YSc5Pd4 [P4/mmm] was studied in r2SCAN, where its closest Sc–Pd contact distance equals 2.84 Å and its Y–Y nearest-neighbor distance equals 3.31 Å.

Within G0W0 from r2SCAN, rock salt BaO (r2SCAN-optimized structure) is found to have a calculated lowest direct bandgap of 3.85 eV. In experiments on it, the smallest direct gap is 3.98 eV (NaCl type, single crystal, 2 K, direct gap at X point).

Within r2SCAN+rVV10 with HSE06 band edges, a vertical WSe2/ZrSeS heterostructure of monolayers (remark: this method failed a lab check: barrier for holes) is found to have a valence band discontinuity ΔE_v (positive if higher in ZrSeS) of -0.969 eV.

Substitutional Si on the S site (Si_{S}) in sphalerite (ZnS) was studied in r2SCAN with HSE06 band edges, where its ZPL for capture of a valence-band hole (initial charge state -1) equals 1.76 eV, its Franck–Condon relaxation energy on hole trapping by the -1 charge state equals 0.40 eV, its ⟨ħω⟩ (h⁺ capture, initial q = -1) equals 25 meV, its lower-bound Huang-Rhys factor for capture of a hole by the defect with charge -1 equals 16.2, its classical energy barrier for hole capture by multiphonon emission at charge -1 equals 1.16 eV and its PL peak position for radiative hole capture by the -1 charge state equals 1.36 eV.

Within r2SCAN, ZnInGa2 [P4/mmm] is found to have a volume-normalised absorption cross-section of a small spherical particle in water over 400–700 nm of 2.4 μm²/μm³ and a volume-normalised absorption cross-section of a small spherical particle in water over 700–1350 nm of 0.78 μm²/μm³.

Within r2SCAN, Ba2IrNbO6 [Fm-3m] (T = 600 K) is found to have a phonon frequency below which 50% of the heat is carried of 76 cm⁻¹ and a phonon frequency below which 90% of the heat is carried of 302 cm⁻¹.

Mg8SeTe7 [Fmm2] was studied in WC, where its harmonic average of the effective mass of holes over crystal directions equals 0.734 mₑ.

CaAlSiN3 [Cc] was studied in HSE06, where its V/N equals 11.6 Å3/atom.

brownmillerite-type Sr2In2O5 was studied in at 0 K, r2SCAN, where its largest clamped electro-optic coefficient equals 2.93 pm/V, its largest clamped electro-optic figure of merit n³r/ε with ε along the field equals 1.38 pm/V and its constant-strain EO figure of merit n³r in the most favorable direction equals 21.8 pm/V.

Within HSE06, substitutional Sb on the Ge site (Sb_{Ge}) in Sn2GeSi2 [C2/m] (1/6 substitution) (remark: doubtful: it includes the strain energy of another functional's geometry) is found to have a substitutional energy of 0.88 eV.

Ta5Rh [C2/m] was studied in MACE-MPA-0 (machine-learned potential), where its bulk modulus B_0 equals 241 GPa.

Within HSE06, a Mo-on-Te antisite (Mo_{Te}) in 2H-MoTe2 (remark: further charges may be stable) is found to have an E(+1/0) - E_VBM of 0.49 eV, a donor ionization energy (+1/0) of 0.72 eV, an acceptor ionization energy (0/−1) of 0.61 eV and an E_CBM - E(0/−1) of 0.60 eV.

Within r2SCAN, Pd5GeBi [P4/mmm] is found to have a bulk modulus B_0 of 146 GPa.

Within r2SCAN, Y4Ta2In3C3 [C2/c] is found to have a density of states at the Fermi level of 0.35 per eV per atom.

Fr5H3Br2 [C2/m] was studied in HSE06, where its calculated energy band gap equals 3.44 eV.

ScTi2Pt2In3 [Amm2] was studied in r2SCAN, where its bulk modulus B_0 equals 122 GPa.

the YB2–GaN(000-1) interface was studied in r2SCAN with HSE06 band edges (remark: this method failed its lab check), where its barrier height Φ_Bn equals -0.49 eV and its barrier height Φ_Bp equals 3.64 eV.

Within r2SCAN, the (001) surface of BaNb7O9 [P4/mmm] (ending in 2 O over Nb) is found to have a workfunction of 3.01 eV.

BaSrCuS3 [Cmcm] was studied in r2SCAN+rVV10, where its V/N equals 25.1 Å3/atom.

Sc on Cd's site in CdSc2Se4 [Fd-3m] was studied in r2SCAN+rVV10 with HSE06 band edges, where its E(+1/0) - E_VBM equals 1.34 eV and its donor ionization energy (+1/0) equals 0.01 eV.

Cr2MnIr9 [P-1] was studied in r2SCAN, where its Cr-3d N(E_F) per eV per Cr atom equals 0.74, its Mn-3d N(E_F) per eV per Mn atom equals 0.50 and its Ir-5d N(E_F) per eV per Ir atom equals 0.74.

Ho on Ag's site in Ag2GeTeS2 [Imm2] (in the growth that favours it most) was studied in r2SCAN+rVV10 with HSE06 band edges (remark: further charges may be stable), where its energy of defect formation with the Fermi level at the gap centre equals 1.93 eV.

Within HSE06, Cm3Re2O10 [C2/m] is found to have a calculated energy band gap of 1.18 eV.

Within r2SCAN+rVV10 with HSE06 band edges, Zn on In's site in MgInAlTe4 [I-4] (remark: further charges may be stable) is found to have a zero-phonon energy for electron capture at a centre of charge 0 of 1.61 eV, a structural relaxation energy after a defect of charge 0 captures an electron of 0.51 eV, an average phonon energy for electron capture in charge state 0 of 18 meV, a lower bound on the Huang–Rhys factor S for electron capture in charge state 0 of 27.4, a classical electron capture barrier ΔE_b (initial charge 0) of 0.61 eV and a PL peak position for radiative electron capture by the 0 charge state of 1.11 eV.